Calculated properties

Formula & Space group & Theory & Result \\
\hline
K$_{3}$AsS$_{3}$ & #198 & HSE06 hybrid DFT & volume of the unit cell 847.3 Å³; number of atoms in the cell 28 \\
Li$_{5}$NCl$_{2}$ & #71 & LAK & volume of the unit cell 246.3 Å³; number of formula units Z 2 \\